First-principles data

Formula	Space group	System	Method	Result
AgAlTiSe4	I-4	on the lattice of AgAlSnSe4	DFT-r2SCAN	hole mass (harmonic mean over directions) 1.173 m_e
NSnZr3	Cmcm, orthorhombic	119Sn Mössbauer resonance	DFT-r2SCAN	isomer shift against CaSnO3 or SnO2 (Sn) 1.72 mm/s; quadrupole splitting (Sn) -1.17 mm/s; field gradient Vzz (Sn) 13.4 ×10²¹ V/m²; field gradient's asymmetry (Sn) 0.58